r²SCAN gives pyrite-type MgSe$_2$ [Pa$\bar{3}$] a highest principal lattice thermal conductivity (LTC) at room temperature from an r2SCAN phonon BTE calculation of 6.42 W m-1 K-1 and a κ$_L$(isotopically pure)/κ$_L$(natural) − 1 (r2SCAN, 300 K) of 6.6 %.
r²SCAN gives In$_2$CdGeN$_4$ [I$\bar{4}$2m] a highest principal lattice thermal conductivity (LTC) at room temperature from an r2SCAN phonon BTE calculation of 37.29 W m-1 K-1.
r²SCAN gives Cu$_3$GeO$_4$ [C2/m] (temperature: 300) (remark: without scattering by spins) a highest principal lattice thermal conductivity (LTC) at room temperature from an r2SCAN phonon BTE calculation of 34.96 W m-1 K-1, a mean κ$_{lat}$ at room temperature with no phonon–isotope scattering (r2SCAN phonon BTE) of 26.18 W m-1 K-1, a lattice contribution to the thermal conductivity along a at room temperature (Boltzmann transport, r2SCAN functional) of 34.49 W m-1 K-1, a r2SCAN lattice thermal conductivity κ$_L$ in the b direction at room temperature from the phonon Boltzmann equation of 29.17 W m-1 K-1 and a lattice thermal conductivity along the c axis at room temperature (BTE, r2SCAN) of 12.75 W m-1 K-1.
r²SCAN predicts that ordered MgSn$_{0.5}$Ge$_{0.5}$N$_2$ [Pmn2$_1$] has a highest principal lattice thermal conductivity (LTC) at room temperature from an r2SCAN phonon BTE calculation of 58.99 W m-1 K-1.